DFT results

According to r²SCAN, a randomly substituted solid solution of Nb<sub>1.5</sub>Ti<sub>0.5</sub>GaC (P6<sub>3</sub>/mmc) has a mixing energy of -15.1 meV/atom, an interaction parameter of -0.161 eV per shared site, a density of 7.16 g/cm³ and a volume above Vegard's law of -0.2 %.
According to r²SCAN, a randomly substituted solid solution of Pt<sub>0.067</sub>Mg<sub>0.933</sub>S (Fm-3m) has a mixing energy of 31.0 meV/atom, an interaction parameter of 0.995 eV per shared site, a density of 3.17 g/cm³ and a volume above Vegard's law of 1.4 %.